compound & symmetry & theory & volume, as a learned potential alone relaxes it [Å³ per atom] & formation energy, as a learned potential alone relaxes it [eV per atom] & energy above rivals, as a learned potential alone relaxes it [meV per atom] \\
\hline
tetragonal CaY₅Cu₂Zn₂ & P4/mmm, No. 123 & a learned potential, which relaxed it where DFT didn't & 24.54 & -0.206 & 44 \\
orthorhombic SrMn₂O₄ & C222₁, No. 20 & a learned potential, which relaxed it where DFT didn't & 11.65 & -2.402 & 35 \\